According to MS0, AlScZr2 (space group P4mm, No. 99) has a unit cell volume of 86.28 Å³, a number of atoms in the cell of 4 and a volume per atom of 21.57 Å³.
At the DFT (PBEsol) level, InLiS (space group R-3m, No. 166) shows a unit cell volume (hexagonal axes) of 834.4 Å³, a number of atoms in the cell of 36 and a volume per atom of 23.18 Å³.
At the rSCAN level, ordered In0.25Al0.75Sb (space group R3m, No. 160) shows a unit cell volume (hexagonal axes, 24 atoms) of 741.3 Å³.
According to r2SCAN+rVV10, Cu2GaAlTe4 (space group I-4) has a unit cell volume of 432.3 Å³, a number of formula units Z of 2 and a volume per atom of 27.02 Å³.
According to DFT (PBEsol), Nb4B7C (space group P-6m2, No. 187) has a unit cell volume (12 atoms) of 114.4 Å³.
According to vdW-DF-C09, NaMgAuF6 (space group P312, No. 149) has a unit cell volume of 120.9 Å³, a number of formula units Z of 1 and a volume per atom of 13.44 Å³.
According to r2SCAN meta-GGA, BeBCN3 (space group P21, No. 4) has a unit cell volume (12 atoms) of 94.44 Å³.
At the BEEF-vdW level, Mg3RuPd2InPb2 (space group Amm2) shows a unit cell volume of 367.6 Å³, a number of atoms in the cell of 18 and a volume per atom of 20.42 Å³.
At the CHGNet 0.3.0 (machine-learned potential) level, Ir8Co (space group I4/mmm, No. 139) shows a unit cell volume (Z = 2) of 254.1 Å³.
At the r2SCAN meta-GGA level, HfAl7 (space group Fm-3m, No. 225) shows a unit cell volume of 532.6 Å³ and a number of atoms in the cell of 32.
At the HSE06 hybrid DFT level, antiperovskite Ca3SbN shows a unit cell volume of 113.9 Å³, a number of formula units Z of 1 and a volume per atom of 22.79 Å³.
At the r2SCAN meta-GGA level, lanthanum orthophosphate (space group I-42m, No. 121) shows a unit cell volume (12 atoms) of 163.9 Å³.
At the PET-OMat-S (machine-learned potential) level, Ru2CoCu (space group Pmm2, No. 25) shows a unit cell volume (Z = 1) of 50.81 Å³.
At the DFT (PBE) level, MgCdSe2 (space group P63mc) shows a unit cell volume of 226.8 Å³ and a number of formula units Z of 2.
At the r2SCAN meta-GGA level, NbRuIrCu (space group Pmmm) shows a unit cell volume (4 atoms) of 56.80 Å³.
At the DFT (PBE) level, MgIr2 (space group P63/mmc) shows a unit cell volume of 198.1 Å³ and a number of atoms in the cell of 12.
At the HSE06 hybrid DFT level, CoCu6Al7 (space group P2/m, No. 10) shows a unit cell volume (Z = 1) of 180.0 Å³.
According to r2SCAN meta-GGA, InGa3N2As2 (space group R3m, No. 160) has a unit cell volume (hexagonal axes) of 429.4 Å³ and a number of formula units Z of 3.
At the PET-OMat-S (machine-learned potential) level, TiTaWCo (space group F-43m, No. 216) shows a unit cell volume (Z = 4) of 243.2 Å³.
According to r2SCAN meta-GGA, La2VAsO8 (space group I-4m2) has a unit cell volume of 362.5 Å³ and a number of atoms in the cell of 24.
According to r2SCAN meta-GGA, LiV3O6 (space group R3) has a unit cell volume (hexagonal axes) of 286.2 Å³ and a number of formula units Z of 3.
According to r2SCAN+U, zircon-type scandium vanadate (space group I41/amd, No. 141) has a unit cell volume (Z = 4) of 281.3 Å³ and a volume per atom of 11.72 Å³.
At the PET-OMAD-S (machine-learned potential) level, ordered W0.5Mo0.5N (space group P-3m1, No. 164) shows a unit cell volume (4 atoms) of 39.54 Å³.
According to DFT (PBEsol), Ni9AuPb2 (space group P4/mmm) has a unit cell volume of 153.6 Å³ and a number of formula units Z of 1.